Calculations on Mn4Ni3Pt (P4/mmm) with r2SCAN yield a unit cell volume (8 atoms) of 104.5 Å³. With PBEsol, we obtain for BaSrGa3Al (P3m1) a cell volume of 163.3 Å³ and a number of formula units Z of 1. With r2SCAN, we obtain for Lu3Ir2Ge3 (Cmcm) a unit cell volume (Z = 4) of 609.0 Å³. With PET-MAD-S 1.6+D3(BJ) (machine-learned potential), we obtain for Cd3Hg2S4Se (I-4m2) a volume of the conventional unit cell of 519.0 Å³ and a number of atoms in the cell of 20. With vdW-DF3-opt1, we obtain for Re4S4Te3Se (R3m) a conventional cell volume (hexagonal axes) of 744.4 Å³, a number of formula units Z of 3 and a volume per atom of 20.68 Å³. With SevenNet-0 (machine-learned potential), we obtain for Ba3CoN2O (P4/mmm) a unit cell volume (7 atoms) of 154.2 Å³. With r2SCAN, we obtain for RbTaO3 (R3m) a cell volume V (hexagonal axes) of 199.0 Å³ and a number of atoms in the cell of 15. Calculations on RaSrBr4 (R-3m) with PET-MAD-S 1.6+D3(BJ) (machine-learned potential) yield a volume of the unit cell (hexagonal axes) of 661.8 Å³ and a number of formula units Z of 3. With rev-vdW-DF2, we obtain for WTe2 (R3m) a unit cell volume (hexagonal axes) of 231.1 Å³ and a number of atoms in the cell of 9. Calculations on Tl2HgPuS4 (P2/m) with r2SCAN+rVV10 yield a volume of the unit cell (Z = 1) of 201.4 Å³. With r2SCAN, we obtain for Hf3Ga5 (Cmcm) a volume of the conventional unit cell of 549.4 Å³ and a number of formula units Z of 4. Calculations on Ti2HfCN2 (P-3m1) with PET-OMat-S (machine-learned potential) yield a unit-cell volume (6 atoms) of 63.59 Å³. With r2SCAN, we obtain for YCoAl (Pnma) a cell volume V of 220.7 Å³ and a number of atoms in the cell of 12. Calculations on CuAu-ordered Ga2PAs (P-4m2) with r2SCAN yield a volume of the unit cell (4 atoms) of 85.82 Å³. Calculations on Al3Ga3WO12 (R3) with PBEsol yield a volume of the unit cell (hexagonal axes) of 545.2 Å³, a number of atoms in the cell of 57 and a volume per atom of 9.565 Å³. With PBEsol, we obtain for CaHf3S6 (C2/m) a unit-cell volume of 435.4 Å³ and a number of atoms in the cell of 20. With r2SCAN, we obtain for SrIn2Bi (P4/mmm) a unit cell volume (Z = 1) of 120.6 Å³. Calculations on Sn3PtS7Te (R3m) with SevenNet-0 (machine-learned potential) yield a volume of the unit cell (hexagonal axes, 36 atoms) of 887.2 Å³. With r2SCAN, we obtain for Ca15Eu(O2)16 (C2) a unit cell volume (Z = 2) of 1190 Å³. With r2SCAN, we obtain for SrPtF6 (P-31c) a unit cell volume of 251.0 Å³ and a number of atoms in the cell of 16. Calculations on TaSn (P2_13) with HSE06 yield a conventional cell volume of 157.7 Å³ and a number of formula units Z of 4. Calculations on TiNbAl2 (P4/mmm) with PBEsol yield a cell volume V (Z = 3) of 193.3 Å³ and a volume per atom of 16.11 Å³. With PBEsol, we obtain for TiVAs (P-62m) a cell volume V (Z = 3) of 130.7 Å³. Calculations on Li4BeN2 (Immm) with optB86b-vdW yield a cell volume (Z = 2) of 161.7 Å³.